1. RbY3F10 in P63mc: r2SCAN conventional cell volume 778.4 Å³, number of formula units Z 4
2. Ba8FeNb7O28 in Cm: r2SCAN cell volume (88 atoms) 1770 Å³, volume per atom 20.11 Å³
3. FrHgF5 in Imma: r2SCAN unit cell volume 599.5 Å³, number of formula units Z 4, volume per atom 21.41 Å³
4. TlYBeF6 in P2_1/m: r2SCAN unit cell volume 248.6 Å³, number of formula units Z 2
5. L12-ordered Fe3Pt: r2SCAN volume of the conventional unit cell 52.48 Å³, number of formula units Z 1, volume per atom 13.12 Å³
6. BaLiTeF in P4/nmm: PBE+D3(BJ) volume of the unit cell 193.3 Å³, number of atoms in the cell 8
7. α-nitrogen (N): r2SCAN+D3(BJ) (remark: doubtful: two programs disagree under rVV10) unit cell volume 171.7 Å³, number of atoms in the cell 8
8. Ti2TaO2N in Amm2: PBEsol cell volume (Z = 2) 124.9 Å³